At the r2SCAN+D3(BJ) level, YClBr₂ (C2/m, no. 12) shows an E_f of -2.47 eV per atom. At the r²SCAN level, La₃Pd₂In₉ (Immm, no. 71) shows an E_f of -0.64 eV per atom. At the r²SCAN level, AgSnGeO5 (C2/c) shows an E_f of -1.36 eV per atom. At the r2SCAN+SOC level, CaIn₄Zn₂ (I4/mmm, no. 139) shows an E_f of -0.19 eV per atom. At the r2SCAN+U+rVV10 level, ScVO₂Br₂ (Pmm2, no. 25) shows an E_f of -2.47 eV per atom. According to r2SCAN+D3(BJ), Zr₃TaS₈ (R3̄m, no. 166) has an E_f of -1.70 eV per atom. According to HSE06, Fe₂Co₃Pd₄ (C2/m, no. 12) (remark: doubtful: it includes the strain energy of another functional's geometry) has an E_f of -0.27 eV per atom. According to r²SCAN, LiAuGe₂Cl₆ (R3̄, no. 148) has an E_f of -1.06 eV per atom. According to r²SCAN, Cs2NaAcF6 (Fm-3m) has an E_f of -3.52 eV per atom. At the r²SCAN level, Ba₅Ga₅Sn (P6̄m2, no. 187) shows an E_f of -0.60 eV per atom. According to PBEsol, RbGaAsH (P6₃mc, no. 186) has an E_f of -0.36 eV per atom. At the r²SCAN level, TiNb₂Ga₄ (I4/mmm, no. 139) shows an E_f of -0.36 eV per atom. At the BEEF-vdW level, AgZnTe₂ (Amm2, no. 38) (remark: doubtful: it includes the strain energy of another functional's geometry) shows an E_f of -0.14 eV per atom. According to HSE06+D3(BJ), C₁₈H₁₂N₂O₂ (P1̄, no. 2) has an E_f of -0.12 eV per atom. According to r²SCAN, BaGaAlO4 (C2) has an E_f of -2.88 eV per atom. At the rSCAN level, Nb2MoRu (Fm-3m) shows an E_f of -0.29 eV per atom. According to r2SCAN+U, MgNi₂CoO₆ (R3, no. 146) has an E_f of -1.36 eV per atom. At the r2SCAN+D3 level, NaB3O5 (P21/c) shows an E_f of -2.56 eV per atom. Experimentally, NaB3O5 (P21/c) has a formation enthalpy of -2299.1 kJ/mol, or -2.6476 eV/atom (monoclinic, 298 K). According to r2SCAN0, orthorhombic SrH₂ has an E_f of -0.69 eV per atom. Experiment gives it a formation enthalpy of -42.3 kcal/mol (distorted PbCl2 type). At the SCAN+rVV10 level, CdGe₂I₆ (C2/m, no. 12) shows an E_f of -0.67 eV per atom. At the r²SCAN level, NiInNbSe3 (P21/m) shows an E_f of -0.67 eV per atom. At the r²SCAN level, SrRh3B2 (P6/mmm) shows an E_f of -0.61 eV per atom. At the r²SCAN level, HfTaZnGa4Si (Pmm2) shows an E_f of -0.30 eV per atom. At the r2SCAN+rVV10 level, Ca3Y3ScAl6Sn3O24 (R-3c) shows an E_f of -3.24 eV per atom. At the r2SCAN+U+rVV10 level, MnBr₂ (R3̄m, no. 166) shows an E_f of -1.26 eV per atom. Experimentally, MnBr2 (P-3m1) has a formation enthalpy of -92 kcal/mol (298 K, from Mn(s) and liquid Br2, evaluated from literature data). According to r²SCAN, antiperovskite Pr₃InN has an E_f of -0.99 eV per atom. According to r²SCAN, La12ScSn3 (P4/mmm) has an E_f of -0.39 eV per atom. According to r2SCAN+rVV10, C₂₂H₂₀CdN₆O₁₀ (P1̄, no. 2) has an E_f of -0.42 eV per atom. At the r²SCAN level, NiCu4Au (C2/m) shows an E_f of 0.01 eV per atom. According to r2SCAN+U, Cs₃CaCu₂F₉ (C2, no. 5) has an E_f of -2.82 eV per atom. At the r²SCAN level, Zr₅CuPb₃ (P6₃/mcm, no. 193) shows an E_f of -0.39 eV per atom. At the r²SCAN level, Mg₂InTi₃S₈ (R3̄m, no. 166) shows an E_f of -1.43 eV per atom.